Calculations on Ca3Ac2PuN6 (space group C2/m) with r²SCAN shifted to the HSE06 gap yield a zero-frequency electronic refractive index of 2.66, an ε∞ of 7.06, a n at 589 nm of 3.01, a static electronic birefringence of 0.274, an optical birefringence at 589 nm of 0.541 and a photon energy hν at the 1 per micron onset of direct absorption of 1.83 eV.
With r²SCAN shifted to the HSE06 gap, we obtain for NaGeAsO5 (space group #15) a zero-frequency electronic refractive index of 1.82, an ε∞ of 3.32, a n at 589 nm of 1.85, a static electronic birefringence of 0.032, an optical birefringence at 589 nm of 0.035 and a νd of 39.
With r²SCAN+rVV10 shifted to the HSE06 gap, we obtain for MgSn2Br6 (space group #12) a zero-frequency electronic refractive index of 2.23, an ε∞ of 4.96, a n at 589 nm of 2.34, a static electronic birefringence of 0.085, an optical birefringence at 589 nm of 0.104 and a νd of 14.
Calculations on Cs5H3At2 (space group #12) with r²SCAN+rVV10 shifted to the HSE06 gap yield a zero-frequency electronic refractive index of 1.73, an ε∞ of 3.00, a n at 589 nm of 1.78, a static electronic birefringence of 0.010, an optical birefringence at 589 nm of 0.012 and a νd of 20.
With r²SCAN shifted to the HSE06 gap, we obtain for Tl3Pu2TiS6 (space group #12) a zero-frequency electronic refractive index of 2.80, an ε∞ of 7.85, a n at 589 nm of 3.33, a static electronic birefringence of 0.203, an optical birefringence at 589 nm of 0.722 and a photon energy hν at the 1 per micron onset of direct absorption of 1.81 eV.
Calculations on KEr2Cu3Se5 (space group #63) with r²SCAN shifted to the HSE06 gap yield a zero-frequency electronic refractive index of 2.71, an ε∞ of 7.34, a n at 589 nm of 3.04, a static electronic birefringence of 0.141, an optical birefringence at 589 nm of 0.205 and a photon energy hν at the 1 per micron onset of direct absorption of 2.41 eV.
Calculations on CdMn5Cl12 (space group #12) with r²SCAN+U+rVV10 shifted to the HSE06 gap yield a zero-frequency electronic refractive index of 1.82, an ε∞ of 3.32, a n at 589 nm of 1.85, a static electronic birefringence of 0.047, an optical birefringence at 589 nm of 0.050 and a νd of 40.
Calculations on ordered Sr0.5Ca0.5As (space group #189) with r²SCAN+rVV10 shifted to the HSE06 gap yield a zero-frequency electronic refractive index of 2.78, an ε∞ of 7.71, a n at 589 nm of 3.32, a static electronic birefringence of 0.743, an optical birefringence at 589 nm of 1.354 and a photon energy hν at the 1 per micron onset of direct absorption of 2.03 eV.
Calculations on LiMg4Fe2H13 (space group #194) with r²SCAN shifted to the HSE06 gap yield a zero-frequency electronic refractive index of 1.97, an ε∞ of 3.88, a n at 589 nm of 2.01, a static electronic birefringence of 0.048, an optical birefringence at 589 nm of 0.052 and a νd of 35.
With r²SCAN+rVV10 shifted to the HSE06 gap, we obtain for Sr3AsN (space group Imma) a zero-frequency electronic refractive index of 2.59, an ε∞ of 6.70, a n at 589 nm of 2.93, a static electronic birefringence of 0.018, an optical birefringence at 589 nm of 0.003 and a photon energy hν at the 1 per micron onset of direct absorption of 1.78 eV.
With r²SCAN+rVV10 shifted to the HSE06 gap, we obtain for Y2TeS2 (space group #164) a zero-frequency electronic refractive index of 2.62, an ε∞ of 6.85, a n at 589 nm of 2.82, a static electronic birefringence of 0.030, an optical birefringence at 589 nm of 0.051 and a photon energy hν at the 1 per micron onset of direct absorption of 2.99 eV.
With r²SCAN+rVV10 shifted to the HSE06 gap, we obtain for RbPbPmCl6 (space group P-31c) a zero-frequency electronic refractive index of 1.75, an ε∞ of 3.05, a n at 589 nm of 1.78, a static electronic birefringence of 0.045, an optical birefringence at 589 nm of 0.051 and a νd of 29.